Simulation summary

formula & space group & method & result \\
\hline
Ti$_{8}$GeSi$_{7}$ & P-1, no. 2 & r2SCAN & energy above hull 8 meV/atom; cohesive energy 5.40 eV/atom; states at Fermi level 0.24 per eV per atom; unenhanced Sommerfeld coefficient 9.3 mJ/(mol K²); density 4.55 g/cm³ \\
Li-La-Co-Cu compound LiLaCoCu & C2, no. 5 & PBEsol+DMFT & electronic heat capacity coefficient γ 5.280 mJ/(mol K²) \\
Sc3Cu4Ga7 & C2/m & r2SCAN & energy above hull 6 meV/atom; cohesive energy 3.86 eV/atom; states at Fermi level 0.27 per eV per atom; unenhanced Sommerfeld coefficient 8.8 mJ/(mol K²); density 6.65 g/cm³ \\
sodium tantalum nitride (NaTa$_{3}$N$_{5}$) & Cmcm, no. 63 & r2SCAN & energy above hull 42 meV/atom; cohesive energy 6.60 eV/atom; states at Fermi level 0.26 per eV per atom; unenhanced Sommerfeld coefficient 5.49 mJ/(mol K²); density 9.98 g/cm³; formation energy with spin-orbit coupling -1.166 eV/atom \\
Pd-Cu-Au compound Pd$_{2}$CuAu$_{2}$ & C2/m, no. 12 & r2SCAN & energy above hull 42 meV/atom; cohesive energy 3.88 eV/atom; states at Fermi level 0.32 per eV per atom; unenhanced Sommerfeld coefficient 3.80 mJ/(mol K²); density 14.53 g/cm³; formation energy with spin-orbit coupling -0.099 eV/atom \\
IrPtCuGa & F-43m & r2SCAN & energy above hull 53 meV/atom; cohesive energy 5.22 eV/atom; states at Fermi level 0.33 per eV per atom; unenhanced Sommerfeld coefficient 3.08 mJ/(mol K²); density 15.93 g/cm³; formation energy with spin-orbit coupling -0.309 eV/atom \\
CuSc$_{2}$Te$_{2}$F$_{4}$ & C2/m, no. 12 & PET-MAD, harmonic, on a structure that the potential relaxed and DFT didn't & ratio of the lowest phonon gap's upper edge to its lower (1 if there is no gap) by a learned potential 1.05; zero-point energy by a learned potential 39.2 meV per atom; vibrational entropy at 298 K by a learned potential 288.9 J/(mol K) \\
Nb-W compound Nb$_{5}$W$_{4}$ & I4/mmm, no. 139 & PBEsol+DMFT & electronic heat capacity coefficient γ 16.209 mJ/(mol K²) \\
Cu$_{3}$SbTe$_{4}$ & Pmn2$_{1}$, no. 31 & r2SCAN+rVV10 & energy above hull 39 meV/atom; cohesive energy 3.20 eV/atom; states at Fermi level 0.39 per eV per atom; unenhanced Sommerfeld coefficient 7.28 mJ/(mol K²); density 6.24 g/cm³; formation energy with spin-orbit coupling -0.051 eV/atom \\
molybdenum cobalt arsenide (MoCoAs$_{2}$) & P6$_{3}$/mmc, no. 194 & r2SCAN & energy above hull 11 meV/atom; cohesive energy 4.28 eV/atom; states at Fermi level 0.39 per eV per atom; unenhanced Sommerfeld coefficient 3.72 mJ/(mol K²); density 8.52 g/cm³ \\
lithium strontium ytterbium phosphide (Li$_{4}$SrYb$_{2}$P$_{4}$) & Immm, no. 71 & r2SCAN & energy above hull 38 meV/atom; cohesive energy 3.44 eV/atom; states at Fermi level 0.52 per eV per atom; unenhanced Sommerfeld coefficient 13.4 mJ/(mol K²); density 4.83 g/cm³; formation energy with spin-orbit coupling -1.104 eV/atom \\
barium copper tin germanide (BaCu$_{2}$SnGe) & P4/nmm, no. 129 & r2SCAN & energy above hull 71 meV/atom; cohesive energy 3.72 eV/atom; states at Fermi level 0.48 per eV per atom; unenhanced Sommerfeld coefficient 5.70 mJ/(mol K²); density 7.02 g/cm³; formation energy with spin-orbit coupling -0.327 eV/atom \\